Simulation summary

We ran r2SCAN on BaAgZn (P-6m2) and found that its energy above the ground-state hull is 20 meV per atom, its energy of cohesion is 2.37 eV atom⁻¹, its total DOS at the Fermi energy is 0.68 per eV per atom, its bare linear specific-heat coefficient γb is 4.77 mJ/(mol K²) and its mass per unit volume is 5.93 g/cc.

When rubidium manganese cobalt arsenide (RbMnCoAs2) (I-4m2, No. 119) is calculated with r2SCAN, the energy above the ground-state hull is 19 meV per atom, the energy of cohesion is 3.36 eV atom⁻¹, the total DOS at the Fermi energy is 0.28 per eV per atom, the bare linear specific-heat coefficient γb is 3.30 mJ/(mol K²) and the mass per unit volume is 5.11 g/cc.

We ran r2SCAN+rVV10 on manganese tantalum selenide (Mn2TaSe6) (C2/m, No. 12) and found that its energy above the ground-state hull is 25 meV per atom, its energy of cohesion is 4.25 eV atom⁻¹, its total DOS at the Fermi energy is 0.35 per eV per atom, its bare linear specific-heat coefficient γb is 7.47 mJ/(mol K²), its mass per unit volume is 6.44 g/cc and its formation enthalpy with spin-orbit coupling is -0.748 eV atom⁻¹.

When BaSrZn5 intermetallic (Pnma, No. 62) is calculated with r2SCAN, the energy above the ground-state hull is 13 meV per atom, the energy of cohesion is 1.83 eV atom⁻¹, the total DOS at the Fermi energy is 0.41 per eV per atom, the bare linear specific-heat coefficient γb is 6.79 mJ/(mol K²) and the mass per unit volume is 5.66 g/cc.

We ran r2SCAN on vanadium chromium manganese boride (V2CrMn5B2) (P4/mbm, No. 127) and found that its energy above the ground-state hull is 162 meV per atom, its energy of cohesion is 4.34 eV atom⁻¹, its total DOS at the Fermi energy is 0.51 per eV per atom, its bare linear specific-heat coefficient γb is 12.1 mJ/(mol K²) and its mass per unit volume is 6.79 g/cc.

We ran harmonic phonons (r2SCAN, with PBEsol+U's Born charges) on Li13Ni6Ge5O21F3 (Cm, No. 8) and found that its ω_upper/ω_lower of the lowest phonon gap (r2SCAN, 1 if none) is 1, its r2SCAN ZPE is 69.7 meV per atom, its r²SCAN-calculated S_vib at 298 K is 763 J/(mol K), its harmonic vibrational heat capacity at 298 K calculated with r2SCAN is 902 J/(mol K) and its volumetric heat capacity at 298 K in the harmonic approximation (r2SCAN) is 3.65 MJ/(m³·K).

We ran r2SCAN on copper titanium sulfide (CuTi5S10) (P-1, No. 2) and found that its energy above the ground-state hull is 18 meV per atom, its energy of cohesion is 4.98 eV atom⁻¹, its total DOS at the Fermi energy is 0.37 per eV per atom, its bare linear specific-heat coefficient γb is 13.9 mJ/(mol K²) and its mass per unit volume is 3.51 g/cc.

When TiTaFeCo intermetallic (F-43m, No. 216) ((001) biaxial strain, ε = -3%) is calculated with PBEsol+DMFT, the γel is 19.276 mJ/(mol K²).

We ran PBEsol+DMFT on NbS (P-6m2) (+1.5% biaxial strain in the (0001) plane) and found that its γel is 3.876 mJ/(mol K²).

When MgCoGa3 (Pnma) is calculated with r2SCAN, the energy above the ground-state hull is 85 meV per atom, the energy of cohesion is 3.12 eV atom⁻¹, the total DOS at the Fermi energy is 0.55 per eV per atom, the bare linear specific-heat coefficient γb is 6.45 mJ/(mol K²) and the mass per unit volume is 6.11 g/cc.

Experiment gives MgSe (phase not stated) a standard entropy of 62.8 J/(mol K) (298 K). We ran r2SCAN+rVV10 on wurtzite magnesium selenide (MgSe) and found that its phonon entropy Sph(50 K) is 8.2 J/(mol K), its phonon entropy Sph(100 K) is 22.4 J/(mol K), its phonon entropy Sph(200 K) is 47.0 J/(mol K), its phonon entropy Sph(298 K) is 64.4 J/(mol K), its phonon entropy Sph(600 K) is 97.8 J/(mol K) and its phonon entropy Sph(1000 K) is 122.8 J/(mol K).

When NdTe (Fm-3m) is measured, the density is 7.4 g/cm³ (cubic, theoretical density) and the formation enthalpy is -72 kcal/mol (298 K). We ran r2SCAN+rVV10 on NdTe (neodymium monotelluride) (Fm-3m, No. 225) (remark: 4f levels left out) and found that its energy above the ground-state hull is 0.0 meV per atom, its total DOS at the Fermi energy is 0.55 per eV per atom, its bare linear specific-heat coefficient γb is 2.58 mJ/(mol K²), its mass per unit volume is 7.13 g/cc and its formation enthalpy with spin-orbit coupling is -1.673 eV atom⁻¹.